DFT results

Q: What does r²SCAN+rVV10 give for AuSbS2 (C2/c, No. 15)?
A: The gap slope with pressure is -254 meV/GPa, the calculated gap slope with log volume is 4.05 eV, the calculated least direct gap slope with log volume is 4.05 eV and the hydrostatic bulk modulus is 16.0 GPa.

Task: estimate the r2SCAN meta-GGA result for Fe6Rh5Pt (P2/m, No. 10).
Answer: sizes of spin moments (with spin-orbit coupling, Fe) 3.38 μB, sizes of spin moments (with spin-orbit coupling, Rh) 1.06 μB, sizes of spin moments (with spin-orbit coupling, Pt) 0.49 μB and net spin moment (with spin-orbit coupling) 25.37 μB per formula unit

Q: What does r2SCAN meta-GGA give for ScTiPd6 (P4/mmm, No. 123)?
A: The elastic constant (C11) is 243 GPa, the elastic constant (C12) is 149 GPa, the elastic constant (C13) is 141 GPa, the elastic constant (C33) is 246 GPa, the elastic constant (C44) is 104 GPa and the elastic constant (C66) is 106 GPa.

Q: What does r2SCAN meta-GGA give for MgZnPb2Br8 (C2/m)?
A: The electron effective mass is 0.61 electron masses.

Q: What does HSE06 hybrid DFT give for MgS2O6F2 (P-3)?
A: The calculated band gap is 8.36 eV.

Task: estimate the HSE06 hybrid DFT result for VO3H (P21/m, No. 11).
Answer: calculated least direct gap 3.61 eV and calculated band gap with spin-orbit coupling 3.45 eV

Q: What does r2SCAN meta-GGA give for BaAu11Zn (C2/m, No. 12)?
A: The formation energy is -0.26 eV per atom.

Task: estimate the r2SCAN meta-GGA result for LaCe2PbSn6 (Cmmm, No. 65).
Answer: states at the Fermi level per eV per atom of its element (La 5d) 0.27, states at the Fermi level per eV per atom of its element (La 4f) 0.15, states at the Fermi level per eV per atom of its element (Ce 5d) 0.41, states at the Fermi level per eV per atom of its element (Ce 4f) 0.68, states at the Fermi level per eV per atom of its element (Pb 6s) 0.044 and states at the Fermi level per eV per atom of its element (Pb 6p) 0.20